| formula | space group | theory | result |
|---|---|---|---|
| MgZr6In | Pm-3 | DFT (r2SCAN) | electrons per atom (filled shells, Zr 4d) 3.2; band centre from the Fermi level (filled shells, Zr 4d) -1.27 eV; electrons per atom (filled shells, In 5s) 1.1; band centre from the Fermi level (filled shells, In 5s) -6.27 eV; electrons per atom (filled shells, In 5p) 2.6; band centre from the Fermi level (filled shells, In 5p) -2.27 eV |
| SnAuBaTe3 | P21/m | r2SCAN+rVV10 | electrons per atom (filled shells, Ba 5p) 6.0; band centre from the Fermi level (filled shells, Ba 5p) -13.52 eV; electrons per atom (filled shells, Au 5d) 9.7; band centre from the Fermi level (filled shells, Au 5d) -4.42 eV; electrons per atom (filled shells, Sn 5s) 1.8; band centre from the Fermi level (filled shells, Sn 5s) -6.16 eV |
| GaIn5Mg8 | I-4 | DFT (r2SCAN) | electrons per atom (filled shells, Ga 4p) 3.0; band centre from the Fermi level (filled shells, Ga 4p) -1.99 eV |
| Cs3SiF7 | P4/mbm | DFT (r2SCAN) | electrons per atom (filled shells, Cs 5p) 5.9; band centre from the valence band top (filled shells, Cs 5p) -5.49 eV; electrons per atom (filled shells, Si 3p) 0.6; band centre from the valence band top (filled shells, Si 3p) -5.24 eV; electrons per atom (filled shells, F 2p) 5.7; band centre from the valence band top (filled shells, F 2p) -2.78 eV |
| AlZn2PtLa | Imm2 | DFT (r2SCAN) | electrons per atom (filled shells, Zn 3d) 9.9; band centre from the Fermi level (filled shells, Zn 3d) -7.40 eV; electrons per atom (filled shells, Al 3p) 2.6; band centre from the Fermi level (filled shells, Al 3p) -3.00 eV |
| Ca2MgBi2 | Ibam | r2SCAN+rVV10 | electrons per atom (filled shells, Bi 6s) 1.8; band centre from the valence band top (filled shells, Bi 6s) -10.36 eV; electrons per atom (filled shells, Bi 6p) 4.9; band centre from the valence band top (filled shells, Bi 6p) -1.72 eV |
| SrMgPd2Si2 | P-3m1 | DFT (r2SCAN) | electrons per atom (filled shells, Pd 4d) 9.4; band centre from the Fermi level (filled shells, Pd 4d) -3.88 eV; electrons per atom (filled shells, Si 3p) 3.4; band centre from the Fermi level (filled shells, Si 3p) -2.96 eV |
| SrGdAl3O7 | Cmm2 | DFT (r2SCAN) | electrons per atom (filled shells, O 2p) 5.2; band centre from the valence band top (filled shells, O 2p) -1.81 eV |
| LaSiAs3 | Pbca | DFT (r2SCAN) | electrons per atom (filled shells, La 5d) 2.0; electrons per atom (filled shells, La 4f) 0.2; band centre from the Fermi level (filled shells, La 4f) -1.22 eV; electrons per atom (filled shells, Si 3p) 2.5; electrons per atom (filled shells, As 4s) 1.6; band centre from the Fermi level (filled shells, As 4s) -10.26 eV |
| Cu2Mg4Ca3 | C2/m | DFT (r2SCAN) | electrons per atom (filled shells, Cu 3d) 9.9; band centre from the Fermi level (filled shells, Cu 3d) -3.13 eV |
| Mo15N16 | Cm | DFT (r2SCAN) | electrons per atom (filled shells, Mo 4d) 4.4; band centre from the Fermi level (filled shells, Mo 4d) -3.90 eV; electrons per atom (filled shells, N 2p) 4.0; band centre from the Fermi level (filled shells, N 2p) -5.46 eV |
| BaHTe | R3m | r2SCAN+rVV10 | electrons per atom (filled shells, Te 5p) 5.4; band centre from the valence band top (filled shells, Te 5p) -0.96 eV |
| V3TiGe2C2 | P3m1 | DFT (r2SCAN) | electrons per atom (filled shells, Ti 3d) 2.9; band centre from the Fermi level (filled shells, Ti 3d) -2.86 eV; electrons per atom (filled shells, V 3d) 3.9; band centre from the Fermi level (filled shells, V 3d) -2.75 eV; electrons per atom (filled shells, Ge 4s) 1.5; band centre from the Fermi level (filled shells, Ge 4s) -9.07 eV |
| ZrInCuSe3 | P21/m | DFT (r2SCAN) | electrons per atom (filled shells, Se 4p) 4.6; band centre from the valence band top (filled shells, Se 4p) -3.19 eV |
| C17H14F3N3O2S | P-1 | r2SCAN+rVV10 | electrons per atom (filled shells, C 2p) 2.7; band centre from the valence band top (filled shells, C 2p) -4.86 eV; electrons per atom (filled shells, H 1s) 0.7; band centre from the valence band top (filled shells, H 1s) -5.86 eV; electrons per atom (filled shells, O 2p) 4.8; band centre from the valence band top (filled shells, O 2p) -3.56 eV |
| Ni12CaP6 | R-3m | DFT (r2SCAN) | electrons per atom (filled shells, Ni 3d) 8.9; band centre from the Fermi level (filled shells, Ni 3d) -2.58 eV; electrons per atom (filled shells, P 3p) 3.9; band centre from the Fermi level (filled shells, P 3p) -5.82 eV |